r2SCAN meta-GGA predicts that GeSe2O6 (space group P21/c) has an average nearest-neighbor distance around Ge (CN = 6) of 1.890 Å.